Computed values

At the DFT (r2SCAN) level, the (001) surface of NbVAsP [P21/m] shows a surface energy of 1.26 J/m².

At the DFT (r2SCAN) level, a (112) slab of intermetallic Mn2Fe3Ga3 [Pmmm] shows a surface energy of 1.50 J/m².

At the DFT (r2SCAN) level, a (0001) slab of intermetallic YHg2 [P6/mmm] (terminated by a half layer of Hg, with Y beneath) shows a surface energy of 1.03 J/m².

According to DFT (r2SCAN), a (111) slab of intermetallic CoAl6 [Cmcm] (Al-terminated, with Al, Al and Al beneath) has a surface energy of 0.96 J/m².

At the DFT (r2SCAN) level, a (10-10) slab of silver magnesium aluminum fluoride AgMgAlF6 [P-31c] (terminated by Mg (out of MgAl), with 2 F, 2 F, Al (out of MgAl) and 2 F beneath) shows a surface energy of 0.75 J/m².

When GaAs (zinc-blende, F-43m) is measured, the surface energy is 0.86 J/m² ((110) face). According to DFT (r2SCAN), a (100) slab of gallium arsenide GaAs [P42/mnm] (6.9 Å film) has a surface energy of 0.47 J/m².

At the DFT (r2SCAN) level, a (101) slab of tetrarooseveltite (BiAsO4) shows a surface energy of 0.56 J/m².

According to DFT (r2SCAN), a (211) slab of intermetallic Ti6IrAu [Pm-3] has a surface energy of 2.10 J/m².

According to DFT (r2SCAN), a (130) slab of AlSiCN [Pmn21] has a surface energy of 2.55 J/m².

According to DFT (r2SCAN), a (001) slab of intermetallic Ti6VGa5 [P2/m] has a surface energy of 1.57 J/m².

According to DFT (r2SCAN), a (10-2) slab of Sm2OS2 [P21/c] (S-terminated, with Sm beneath) has a surface energy of 0.81 J/m².

At the hybrid DFT (HSE06) level, a (001) slab of ruthenium palladium nickel germanide RuPd2NiGe2 [P42/nmc] (6.4 Å film) (remark: doubtful: it includes the strain energy of another functional's geometry) shows a surface energy of 1.30 J/m².